Simulation summary

RhNbO4 in Cmmm / r²SCAN / interband part of Im ε(ω) at a photon energy of 0.5 eV: 0.14 / interband part of Im ε(ω) at a photon energy of 0.75 eV: 0.63 / interband part of Im ε(ω) at a photon energy of 1 eV: 1.0 / interband part of Im ε(ω) at a photon energy of 1.25 eV: 2.4 / interband part of Im ε(ω) at a photon energy of 1.5 eV: 3.4 / interband part of Im ε(ω) at a photon energy of 2 eV: 3.0
LaAl2 in P63/mmc / r²SCAN / intraband plasma frequency: 3.58 eV / Fermi-surface rms average of vF: 3.82 ×10⁵ m/s / product of electrical resistivity ρ and carrier mean free path λ: 16.1 ×10⁻¹⁶ Ω m² / lowest plasma frequency ωp: 3.42 eV / highest plasma frequency ωp in any direction: 3.88 eV / resistivity scaling figure of merit ρλ for the best axis: 14.3 ×10⁻¹⁶ Ω m²
Zn₄SSe₂Te in P3m1 / mTASK / electron band mass: 0.20 mₑ
BiV₃O₉ in C222₁, mobile electrons / r²SCAN+SOC (remark: The electrons are so heavy that they may hop rather than move in bands, which the calculation assumes) / maximum PF/τ at 300 K: 4.8 ×10¹⁰ W/(m K² s) / maximum PF/τ at 600 K: 5.0 ×10¹⁰ W/(m K² s) / maximum PF/τ at 900 K: 4.7 ×10¹⁰ W/(m K² s)
ordered Al₀.₅Ga₀.₅ in Cmcm, using the AlSb cell parameters / SG4 (remark: doubtful) / electronic DOS in a window of about ±0.2 eV centered on the Fermi energy: 0.660 states/eV per atom / avg. Fermi velocity vF: 8.695 10⁵ m/s
Y₃InO₆ in R3̄, native O interstitial (Oᵢ), at the defect's most favorable μ limit / r²SCAN with HSE06 band edges / defect formation energy ΔHD,q (q = +2, EF = EV): 1.18 eV / defect formation energy ΔHD,q (q = +1, EF = EV): 1.24 eV / defect formation energy ΔHD,q (q = 0, EF = EV): 1.98 eV / defect formation energy ΔHD,q (q = -1, EF = EV): 4.63 eV / defect formation energy ΔHD,q (q = -2, EF = EV): 6.75 eV
MnPSe3 in R-3 / MS2 / cell volume per atom: 24.9 A^3/atom
ZnSiF6 in R-3, at 600 K / r²SCAN / median mean free path of heat carriers: 9.2 nm / median phonon group velocity (heat-carrying modes): 3.3 km s⁻¹ / median τph (heat carriers): 2.5 ps
Nb₂W₆Mn(011̄1) surface in P3̄m1 / r²SCAN / surface formation energy: 3.27 J/m²
ScNi5Zn7 in Imm2 / r²SCAN / Fermi-level DOS projected onto Sc 3d orbitals (per eV per Sc atom): 0.88 / Fermi-level DOS projected onto Ni 3d orbitals (per eV per Ni atom): 0.49 / Fermi-level DOS projected onto Zn 3d orbitals (per eV per Zn atom): 0.011
La₂Se₂S(100) surface in Cmc2₁, La₂Se₂S termination above La₂Se₂S / r²SCAN+rVV10 / surface formation energy: 0.89 J/m²
LaRhPdGe₂ in P4/nmm / r²SCAN / formation energy from the elements: -0.91 eV/atom